compound & symmetry & case & method & remark & result \\
\hline
C$_{24}$H$_{20}$Br$_2$O$_6$ & P-1 & - & r2SCAN+rVV10 shifted to the HSE06 gap & - & static refractive index n(0) 1.86; optical permittivity ε$_{opt}$ 3.47; refractive index at 589 nm 1.98; long-wavelength Δn 0.370; birefringence value (Δn) at λ = 589 nm 0.472; E$_{onset}$ (direct absorption, α = 1/μm) 2.73 eV \\
CsCl-type TiAu & - & at 7.5 GPa & HSEsol & doubtful & magnetic moment 0.67 μ_B/atom \\
Ge$_2$As$_2$Se & Cmc2$_1$ & temperature: 600, bands: hse06, carriers: electrons, doping: 19 & strained cells' levels (r2SCAN, without spin-orbit coupling) & - & deformation potential Ξ of the conduction band 1.5 eV \\
Ca$_2$Co$_2$Si$_2$C & C2/m & - & r2SCAN meta-GGA & - & Co quadrupolar coupling constant C$_Q$ (absolute value) 30.4 MHz; highest nuclear quadrupole resonance frequency of cobalt 5.99 MHz; EFG tensor eigenvalue V$_{zz}$ for Si 3.45 ×10²¹ V/m²; (V$_{xx}$ − V$_{yy}$)/V$_{zz}$ at the Si site 0.51; EFG tensor eigenvalue V$_{zz}$ for C -3.87 ×10²¹ V/m²; (V$_{xx}$ − V$_{yy}$)/V$_{zz}$ at the C site 0.33 \\